## Ba2MnTcO6 in R-3m
r²SCAN+U results
magnetisation μ_0M: 0.00 T

## VF3 in P6/mmm
r2SCAN results
magnetisation μ_0M: 0.38 T